With r2SCAN meta-GGA, we obtain for Na2PmYF8 in I-4m2 an electron density of states mass of 0.64 m_e, an effective density of conduction states at 300 K of 1.3e+19 per cm³, a distance to the next conduction band of 0.19 eV, a hole mass of 3.3 m_e, a hole density of states mass of 3.2 m_e and an effective density of valence states at 300 K of 1.4e+20 per cm³.
With r²SCAN+rVV10, we obtain for CsCaPmBr<sub>6</sub> in P-31c a formation energy of -2.17 eV/atom.
With r2SCAN meta-GGA, we obtain for Y3Ga4Al7 in C2/m an elastic constant (C11) of 140 GPa, an elastic constant (C12) of 51.4 GPa, an elastic constant (C13) of 48.6 GPa, an elastic constant (C22) of 133 GPa, an elastic constant (C23) of 71.9 GPa and an elastic constant (C33) of 134 GPa.
With PET-OMAD-S (machine-learned potential), we obtain for MgPd<sub>5</sub>Al<sub>4</sub> in P4/mmm (ε<sub>biax</sub> = -2% in the (100) plane) an energy relative to the unstrained cell of 3.651 meV/atom and a mean in-plane stress, positive in tension of -2.024 GPa.